We ran r2SCAN+rVV10 on scheelite hafnium germanate and found that its largest acousto-optic figure of merit for longitudinal sound is 1.13 10⁻¹⁵ s³/kg, its largest Brillouin figure n⁷p²/ρv is 25.0 10⁻⁹ m² s/kg, its change of the mean refractive index with pressure is -0.86 10⁻³ per GPa and its largest stress-optic coefficient is 4.47 per TPa. When the calcium bismuth oxide Ca4Bi2O9 in P-3c1, #165 is calculated with r2SCAN+rVV10, the largest acousto-optic figure of merit for longitudinal sound is 0.54 10⁻¹⁵ s³/kg, the largest Brillouin figure n⁷p²/ρv is 23.9 10⁻⁹ m² s/kg, the change of the mean refractive index with pressure is -0.62 10⁻³ per GPa and the largest stress-optic coefficient is 5.87 per TPa. We ran r2SCAN+rVV10 on neodymium oxycarbonate in Cmcm, #63 and found that its largest acousto-optic figure of merit for longitudinal sound is 0.83 10⁻¹⁵ s³/kg, its largest Brillouin figure n⁷p²/ρv is 49.6 10⁻⁹ m² s/kg, its change of the mean refractive index with pressure is 2.04 10⁻³ per GPa and its largest stress-optic coefficient is 2.80 per TPa. When zinc-blende magnesium selenide in F-43m, #216 is calculated with r2SCAN+rVV10, the largest acousto-optic figure of merit for longitudinal sound is 0.21 10⁻¹⁵ s³/kg, the largest Brillouin figure n⁷p²/ρv is 10.7 10⁻⁹ m² s/kg, the change of the mean refractive index with pressure is 1.04 10⁻³ per GPa and the largest stress-optic coefficient is 10.1 per TPa.